{"formula": "Sb2Te2Se on HfSe2", "xc": "r2SCAN+rVV10", "interlayer binding energy [meV Å⁻²]": 14.64, "interlayer spacing [Å]": 3.517, "interfacial dipole [eV]": -0.126}
{"formula": "1L-SnS/1L-WSTe", "xc": "r2SCAN+rVV10", "interlayer binding energy [meV Å⁻²]": 19.15, "interlayer spacing [Å]": 3.621, "interfacial dipole [eV]": 0.111}
{"formula": "1L-SnSb₂Te₄/1L-In2Se3-oct", "xc": "r2SCAN+rVV10", "remark": "unreliable, as it has next to no gap", "interlayer binding energy [meV Å⁻²]": 14.33, "interlayer spacing [Å]": 3.525, "interfacial dipole [eV]": -0.235}
{"formula": "1L-GaS/1L-SnSe", "xc": "r2SCAN+rVV10", "interlayer binding energy [meV Å⁻²]": 16.62, "interlayer spacing [Å]": 3.372, "interfacial dipole [eV]": -0.049}